Q: What does r2SCAN with HSE06 band edges give for the point defect N_O in Sr4Hf3SnO12 in P-1 (2i Wyckoff site with reduced coordinates (0.22, 0.28, 0.46))?
A: The zero phonon line (electron capture at charge 0) is 3.68 eV, the relaxation energy (electron capture at charge 0) is 1.21 eV, the mean phonon energy (electron capture at charge 0) is 52 meV, the lower bound on the Huang Rhys factor (electron capture at charge 0) is 23.2 and the emission peak if radiative (electron capture at charge 0) is 2.47 eV.

Task: estimate the r2SCAN with HSE06 band edges result for Ce on Pd's site in Nb2Pd3Se8 in Pbam (site 4g at 0.14 0.28 0) (remark: further charges may be stable).
Answer: zero phonon line (electron capture at charge +2) 0.78 eV, relaxation energy (electron capture at charge +2) 0.18 eV, mean phonon energy (electron capture at charge +2) 13 meV, lower bound on the Huang Rhys factor (electron capture at charge +2) 13.1, classical barrier to nonradiative capture (electron capture at charge +2) 0.52 eV and emission peak if radiative (electron capture at charge +2) 0.60 eV

Q: What does r2SCAN with HSE06 band edges give for the point defect Ni_In in InVO4 in Cmcm?
A: The zero phonon line (electron capture at charge 0) is 2.90 eV, the mean phonon energy (electron capture at charge 0) is 80 meV and the emission peak if radiative (electron capture at charge 0) is 1.95 eV.

Task: estimate the r2SCAN with HSE06 band edges result for the point defect Eu_Tm in Tm4O4(BO3)Cl in P2_1/c (4e (0.32, 0.61, 0.78)).
Answer: zero phonon line (hole capture at charge -1) 3.61 eV, relaxation energy (hole capture at charge -1) 0.89 eV, mean phonon energy (hole capture at charge -1) 60 meV, lower bound on the Huang Rhys factor (hole capture at charge -1) 14.9, classical barrier to nonradiative capture (hole capture at charge -1) 2.07 eV and emission peak if radiative (hole capture at charge -1) 2.72 eV

Task: estimate the r2SCAN with HSE06 band edges result for the point defect Mg_Ba in BaMg(CO3)2 in R-3 (remark: further charges may be stable).
Answer: zero phonon line (electron capture at charge +1) 4.84 eV, relaxation energy (electron capture at charge +1) 1.44 eV, mean phonon energy (electron capture at charge +1) 91 meV, classical barrier to nonradiative capture (electron capture at charge +1) 2.02 eV, emission peak if radiative (electron capture at charge +1) 3.40 eV and emission width at 300 K (electron capture at charge +1) 0.88 eV

Q: What does r2SCAN with HSE06 band edges give for F on C's site in 3C-SiC in F-43m (remark: further charges may be stable)?
A: The zero phonon line (hole capture at charge +2) is 1.15 eV, the relaxation energy (hole capture at charge +2) is 0.15 eV, the emission peak if radiative (hole capture at charge +2) is 1.00 eV and the emission width at 300 K (hole capture at charge +2) is 0.21 eV.

Q: What does r2SCAN with HSE06 band edges give for the point defect F_O in Sr2AlNbO6 in Fm-3m (remark: further charges may be stable)?
A: The zero phonon line (hole capture at charge 0) is 3.70 eV, the relaxation energy (hole capture at charge 0) is 0.96 eV, the mean phonon energy (hole capture at charge 0) is 83 meV, the lower bound on the Huang Rhys factor (hole capture at charge 0) is 11.6, the classical barrier to nonradiative capture (hole capture at charge 0) is 1.95 eV and the emission peak if radiative (hole capture at charge 0) is 2.74 eV.

Q: What does r2SCAN with HSE06 band edges give for the point defect Sr_Y in Sr2YTaO6 in P2_1/c?
A: The zero phonon line (electron capture at charge 0) is 4.41 eV, the relaxation energy (electron capture at charge 0) is 1.52 eV, the mean phonon energy (electron capture at charge 0) is 53 meV, the lower bound on the Huang Rhys factor (electron capture at charge 0) is 28.7, the classical barrier to nonradiative capture (electron capture at charge 0) is 1.36 eV and the emission peak if radiative (electron capture at charge 0) is 2.88 eV.